First-principles data

a-As31Ge31S38 by r²SCAN+rVV10 (remark: a learned potential made the glass) -> optical dielectric constant 9.34, static dielectric constant ε0 13.5
MnPd8Zn2 [C2/m] by DFT-r2SCAN -> d ln M/d ln V 0.20, B 163 GPa
Fe3(BO3)F3 [P63/m] by r²SCAN+U -> ΔE_hull 0.0 meV atom⁻¹, crystal density 4.12 g cm⁻³
CH7ClCuN2O6 [Pnma, no. 62] by r²SCAN+rVV10 shifted to the HSE06 gap -> refractive index na at 589 nm 1.61, refractive index nb at 589 nm 1.58, index of refraction for c-polarized light (589 nm) 1.63